## MnFeAs (P-62m, No. 189)
DFT (r2SCAN) results
log moment slope with log volume: 0.92
hydrostatic bulk modulus: 84.4 GPa